First-principles data

When orthorhombic BeHCl (Cmc2_1) is calculated with r2SCAN+rVV10, the magnetic moment is 0.00 μB/formula unit. We ran DFT (PBEsol) on CaCu5-type lanthanum pentanickel and found that its magnetic moment is 1.29 μB/formula unit. When MnGeN2 (P63/mmc) is calculated with DFT (r2SCAN) (remark: another spin order may be lower), the magnetic moment is 2.88 μB/formula unit. We ran r2SCAN+rVV10 on monoclinic Cd2BeTe3 (cadmium beryllium telluride) (Cc) and found that its magnetic moment is 0.00 μB/formula unit.